With DFT (r2SCAN), we obtain for monoclinic AuSr₂Si₂ (C2/m) an energy above the hull (EAH) of 49 meV atom⁻¹, an atomisation energy per atom of 3.91 eV/atom, an electronic DOS g(EF) of 0.42 per eV per atom, a band-structure Sommerfeld coefficient γ_band of 5.00 mJ/(mol K²), a density of 5.53 g/cc and a SOC-corrected formation energy of -0.653 eV/atom.